First-principles data

compound & space group & system & theory & remark & result \\
\hline
Pd6AuZn & P4/mmm, #123 & - & r2SCAN & - & maximum ρλ over the transport axes 7.87 ×10⁻¹⁶ Ω m² \\
CaRu2B2 & I4/mmm, #139 & - & r2SCAN & - & ε2 at 3 eV excluding the intraband (Drude) term 9.1; ε2 at 5 eV excluding the intraband (Drude) term 9.1 \\
Sr2PO3N & Pnma & La on Sr's site, site 4c at 0.01 0.25 0.2, in the growth that favours it most & r2SCAN with HSE06 band edges & further charges may be stable & E_form (EF at midgap) 0.16 eV \\
(001) Mg(ClO4)2·2H2O surface & C2/m, #12 & outermost layer O, subsurface Cl & r2SCAN+rVV10 & - & outward relaxation of surface O atoms relative to the slab center -0.22 Å \\
Cs3NaGe4 & Cmcm & - & r2SCAN shifted to the HSE06 gap & - & refractive index in the long-wavelength limit 2.79; high-frequency dielectric constant ε∞ 7.76; 589 nm refractive index 3.83; static electronic birefringence 0.097; Δn at 589 nm 0.754; direct optical absorption onset E_onset at 1 μm⁻¹ 1.88 eV \\
Ti12SnBi3 & Pmmm, #47 & - & r2SCAN & - & Vzz(Sn) -1.30 ×10²¹ V/m²; Sn-site field-gradient asymmetry parameter 0.13 \\
ordered Sn0.75Ge0.25O2 & Immm, #71 & holes in the valence band & HSE06 with spin–orbit coupling & - & thermopower S with 1e+18 carriers/cm³ at 600 K 638 μV/K; thermopower S with 1e+19 carriers/cm³ at 600 K 440 μV/K; thermopower S with 1e+20 carriers/cm³ at 600 K 248 μV/K; thermopower S with 1e+21 carriers/cm³ at 600 K 96 μV/K \\
3R-AgGaO2 & - & interstitial Ga (Ga(i)) & HSE06 & further charges may be stable & ZPL (e⁻ capture at q = +2) 1.25 eV; Franck–Condon shift for electron capture at charge +2 0.46 eV; mean phonon energy ħω for electron capture at q = +2 56 meV; lower bound on the HR factor for electron capture at charge +2 8.2; classical electron capture barrier for charge state +2 0.34 eV; PL band maximum ħω_max for radiative capture of a CBM electron in charge state +2 0.79 eV \\
GaAlP2 & I-42d & Co on Ga's site & r2SCAN with HSE06 band edges & - & emission bandwidth at 300 K for electron capture by a center of charge 0 0.24 eV \\
Zr4Rh3Pt & Pm & - & r2SCAN & - & ε2 at 3 eV excluding the intraband (Drude) term 18; ε2 at 5 eV excluding the intraband (Drude) term 13 \\
KYB12 & Fm-3m, #225 & - & r2SCAN & - & lightness in the CIE L*a*b* color space 65; CIELAB a* -3; CIELAB b* 1; CIELAB chroma C* 3 \\
Sm2As4O9 & P-1 & - & r2SCAN & 4f levels left out & rate of change of the band gap with pressure -11.5 meV/GPa; calculated volumetric deformation potential of the energy gap 0.35 eV; calculated aV (lowest direct gap) 2.20 eV; bulk modulus −V(∂P/∂V) 30.7 GPa \\
ordered PdGe0.4Si0.6 & P4/mmm, #123 & - & r2SCAN & - & formation energy per atom -0.21 eV per atom \\
Ag3PS4 & Pmn21, #31 & self-localized electron & r2SCAN & no self-trapped carrier was found & energy gain upon self-trapping 0.00 eV \\
B2 RhAl & Pm-3m, #221 & +2% biaxial strain in the (111) plane & SCAN & - & DOS within ~0.2 eV of EF 0.258 states/eV per atom; ⟨vF⟩ 5.714 10⁵ m/s; energy relative to the unstrained structure 13.61 meV per atom; mean in-plane stress σ∥ (positive = tensile) 8.250 GPa \\
Mg3Te2Se & Cc, #9 & - & r2SCAN+rVV10 & - & ρ_calc 3.67 g/cm^3; formation energy with respect to competing phases 18 meV per atom; cohesion energy 3.35 eV per atom \\